Computed values

trigonal Sc2Se3 (P-31c) by r2SCAN meta-GGA -> modulus of rigidity (G) 34.1 GPa, Young's modulus 84.5 GPa, transverse contraction ratio 0.24, density ρ 4.40 g/cm³, incompressibility K 54.3 GPa, universal elastic anisotropy (A_U) 0.02; vs experimental value: Sc2Se3 (Sc2S3 type, orthorhombic, Fddd): density = 4.55 g/cm³ (298 K)
orthorhombic AsCu5 (Cmmm) by r2SCAN meta-GGA -> copper 3d density of states at the Fermi energy per eV per copper atom 0.12, arsenic 4s density of states at the Fermi energy per eV per arsenic atom 0.041, arsenic 4p density of states at the Fermi energy per eV per arsenic atom 0.55
tetragonal C2Y, at 600 K by r2SCAN meta-GGA -> median phonon group velocity (heat-carrying modes) 3.9 km s⁻¹
W2B/AlSb(001) contact by r2SCAN meta-GGA -> specific interface energy γ_i 1.76 J/m2